Crystal & Space group & measured & Method & Result \\
\hline
C$_{13}$H$_{11}$AgClN$_3$ & P$\bar{1}$ & - & r2SCAN+rVV10 & energy above hull 255 meV/atom; cohesive energy 5.00 eV/atom; density 1.97 g/cm³ \\
C5H5AgN2O2 & #14 & - & r2SCAN+rVV10 & energy above hull 234 meV/atom; cohesive energy 4.84 eV/atom; density 2.74 g/cm³ \\
PtCuCl$_4$ & C2/c & - & r2SCAN+rVV10 & energy above hull 60 meV/atom; cohesive energy 3.23 eV/atom; density 4.79 g/cm³; formation energy with spin-orbit coupling -0.644 eV/atom \\
yttrium orthoniobate (YNbO$_4$) & I4$_1$/amd & YNbO4 (C2/c): density = 5.52 g/cm³ & r2SCAN & energy above hull 121 meV/atom; cohesive energy 6.99 eV/atom; density 4.67 g/cm³ \\
C$_{12}$H$_{22}$O$_4$ & P$\bar{1}$ & - & r2SCAN+rVV10 & energy above hull 148 meV/atom; cohesive energy 4.39 eV/atom; density 1.32 g/cm³ \\
Cs3Cd2Br5Cl2 & I4/mmm & - & r2SCAN+rVV10 & energy above hull 31 meV/atom; cohesive energy 2.92 eV/atom; density 4.34 g/cm³ \\
Li$_8$P$_2$Se & Immm & - & r2SCAN & energy above hull 39 meV/atom; cohesive energy 2.92 eV/atom; density 2.05 g/cm³ \\
C$_4$H$_{12}$CuN$_{10}$O$_2$ & P2$_1$/c & - & r2SCAN+rVV10 & energy above hull 204 meV/atom; cohesive energy 4.22 eV/atom; density 1.93 g/cm³ \\
C$_{15}$H$_{14}$N$_2$O$_2$ & Pc & - & r2SCAN+rVV10 & energy above hull 197 meV/atom; cohesive energy 5.09 eV/atom; density 1.40 g/cm³ \\
Rh$_2$KRbO$_4$ & P$\bar{6}$m2 & - & r2SCAN & energy above hull 4 meV/atom; cohesive energy 4.21 eV/atom; density 6.29 g/cm³ \\
Rb2RuTe3O12 & R-3m & - & r2SCAN & energy above hull 0.0 meV/atom; cohesive energy 4.03 eV/atom; density 5.41 g/cm³; formation energy with spin-orbit coupling -1.313 eV/atom \\
TcAg$_2$I$_6$ & R$\bar{3}$ & - & r2SCAN+rVV10 & energy above hull 0.0 meV/atom; cohesive energy 2.65 eV/atom; density 6.01 g/cm³; formation energy with spin-orbit coupling -0.230 eV/atom \\
SnPbTlBr$_6$ & P$\bar{3}$1c & - & r2SCAN+rVV10 & energy above hull 100 meV/atom; cohesive energy 2.82 eV/atom; density 5.09 g/cm³; formation energy with spin-orbit coupling -0.785 eV/atom \\
C3H18N3Na3O9S3 & R-3 & - & r2SCAN+rVV10 & energy above hull 56 meV/atom; cohesive energy 3.91 eV/atom; density 1.63 g/cm³ \\
Ag$_2$SiF$_7$ & C2/c & - & r2SCAN+rVV10 & energy above hull 74 meV/atom; cohesive energy 4.04 eV/atom; density 5.22 g/cm³ \\
La$_2$HTe$_2$F & P$\bar{6}$m2 & - & r2SCAN & energy above hull 11 meV/atom; cohesive energy 4.87 eV/atom; density 6.45 g/cm³; formation energy with spin-orbit coupling -2.265 eV/atom \\